amorphous silicon-boron-hydrogen (71 at.% Si, 5 at.% B and 24 at.% H, mass density 1.995 g cm⁻³) | r2SCAN+rVV10 (remark: a learned potential made the glass; the alloy has partly unmixed) | scalar pressure P -0.2 GPa